L10 CuAu in P4/mmm, #123 was studied in PET-OMat-S (machine-learned potential), where its unit-cell volume equals 29.77 Å³ and its number of atoms in the cell equals 2.
ZnLi2GeTe4 in I-4, #82 was studied in PBEsol, where its unit-cell volume (Z = 2) equals 466.2 Å³.
GaMnIrFe in F-43m, #216 was studied in SevenNet-0 (machine-learned potential), where its unit-cell volume equals 212.9 Å³, its number of atoms in the cell equals 16 and its volume per atom equals 13.31 Å³.
orthorhombic Sn2Ni3 was studied in r2SCAN, where its unit-cell volume (Z = 4) equals 297.0 Å³.
Within GFN1-xTB (tight binding), Sn4SiGe3 in Cm, #8 is found to have a unit-cell volume (16 atoms) of 448.0 Å³.
Within PBEsol, Ni2Y2Se in R-3m, #166 is found to have a unit-cell volume (hexagonal axes, 15 atoms) of 294.4 Å³.
Ti6C2O3N in C2/m, #12 was studied in r2SCAN, where its unit-cell volume equals 237.1 Å³ and its number of atoms in the cell equals 24.
tetragonal zircon BiVO4 in I41/amd was studied in HSE06, where its unit-cell volume (Z = 4) equals 342.5 Å³ and its volume per atom equals 14.27 Å³.